Simulation summary

formula	space group	method	result
Cu₃Os₄O₁₂	Im3̄	r²SCAN+U	modulus of rigidity (G) 99 GPa; Young's modulus of elasticity 262 GPa
SrZn2Ge2	I4/mmm	r2SCAN	modulus of rigidity (G) 22.5 GPa; Young's modulus of elasticity 60.2 GPa; lateral contraction ratio ν 0.34; crystal density 5.89 g/cm3; incompressibility K 60.7 GPa; universal anisotropy 0.97
AgCrS2	R3m	r2SCAN	modulus of rigidity (G) 32 GPa; Young's modulus of elasticity 86 GPa
ordered HgTe₀.₂Se₀.₈	I4̄	r2SCAN	modulus of rigidity (G) 14 GPa; Young's modulus of elasticity 37 GPa
Pd₃Cu₃B	Fd3̄m	r2SCAN	modulus of rigidity (G) 58.0 GPa; Young's modulus of elasticity 157 GPa; lateral contraction ratio ν 0.36; crystal density 10 g/cm3; incompressibility K 185 GPa; universal anisotropy 0.04
Sc₄IrCu₃	R3̄m	r2SCAN	modulus of rigidity (G) 45.9 GPa; Young's modulus of elasticity 121 GPa; lateral contraction ratio ν 0.32; crystal density 6.93 g/cm3; incompressibility K 112 GPa; universal anisotropy 0.14
CaV4O9	P4/n	r²SCAN+U	modulus of rigidity (G) 47 GPa; Young's modulus of elasticity 113 GPa
Rb₂MnCl₂F₂	I4/mmm	r²SCAN+U	modulus of rigidity (G) 14.5 GPa; Young's modulus of elasticity 37.5 GPa; lateral contraction ratio ν 0.29; crystal density 3.54 g/cm3; incompressibility K 29.0 GPa; universal anisotropy 2.6
Sr₂Cd₂Bi₃	C2/m	r²SCAN+rVV10	modulus of rigidity (G) 20 GPa; Young's modulus of elasticity 50 GPa
ZrMnAu₆	C2/m	r2SCAN	modulus of rigidity (G) 35.8 GPa; Young's modulus of elasticity 99.5 GPa; lateral contraction ratio ν 0.39; crystal density 15.6 g/cm3; incompressibility K 147 GPa; universal anisotropy 1.2
LaYO₂(O₂)	Cm	r2SCAN	modulus of rigidity (G) 57.4 GPa; Young's modulus of elasticity 152 GPa; lateral contraction ratio ν 0.32; crystal density 5.71 g/cm3; incompressibility K 140 GPa; universal anisotropy 0.61
Mg6Pt5Zn	P2/m	r2SCAN	modulus of rigidity (G) 50.4 GPa; Young's modulus of elasticity 132 GPa; lateral contraction ratio ν 0.31; crystal density 10.4 g/cm3; incompressibility K 115 GPa; universal anisotropy 1.6
PbFCl-type TbOCl	-	r2SCAN	modulus of rigidity (G) 40.8 GPa; Young's modulus of elasticity 106 GPa; lateral contraction ratio ν 0.29; crystal density 6.86 g/cm3; incompressibility K 79.8 GPa; universal anisotropy 1.2
Ti₃BO	Pnma	r2SCAN	modulus of rigidity (G) 139 GPa; Young's modulus of elasticity 340 GPa
La₁₇GdCu₆O₃₆	C2/m	r²SCAN+U	modulus of rigidity (G) 54 GPa; Young's modulus of elasticity 141 GPa
La₆PtP₂S₃	C2/m	r²SCAN+rVV10	modulus of rigidity (G) 37.6 GPa; Young's modulus of elasticity 97.5 GPa; lateral contraction ratio ν 0.30; crystal density 6.20 g/cm3; incompressibility K 79.2 GPa; universal anisotropy 0.59
Y₂RuRh	Fm3̄m	r2SCAN	modulus of rigidity (G) 51 GPa; Young's modulus of elasticity 133 GPa
YWN₃	C2/c	r2SCAN	modulus of rigidity (G) 47.5 GPa; Young's modulus of elasticity 117 GPa; lateral contraction ratio ν 0.23; crystal density 6.90 g/cm3; incompressibility K 57.6 GPa; universal anisotropy 1.4
Fr₂SrCdAt₆	I4/m	r²SCAN+rVV10	modulus of rigidity (G) 6 GPa; Young's modulus of elasticity 15 GPa
Mg5ZnGa	P4/mmm	r2SCAN	modulus of rigidity (G) 21.7 GPa; Young's modulus of elasticity 55.8 GPa; lateral contraction ratio ν 0.29; crystal density 2.90 g/cm3; incompressibility K 44.0 GPa; universal anisotropy 0.46
D022-TiGa3	I4/mmm	r2SCAN	modulus of rigidity (G) 84.1 GPa; Young's modulus of elasticity 202 GPa; lateral contraction ratio ν 0.20; crystal density 6.91 g/cm3; incompressibility K 113 GPa; universal anisotropy 0.26
Y₅NiRu₄	P4/mmm	r2SCAN	modulus of rigidity (G) 49.1 GPa; Young's modulus of elasticity 129 GPa; lateral contraction ratio ν 0.31; crystal density 7.75 g/cm3; incompressibility K 112 GPa; universal anisotropy 0.45
Gd₂TiO₅	P2₁/c	r2SCAN	modulus of rigidity (G) 37.0 GPa; Young's modulus of elasticity 100 GPa; lateral contraction ratio ν 0.35; crystal density 6.39 g/cm3; incompressibility K 105 GPa; universal anisotropy 5.0
Y2Ni12As7	P-6	r²SCAN+rVV10	modulus of rigidity (G) 56 GPa; Young's modulus of elasticity 150 GPa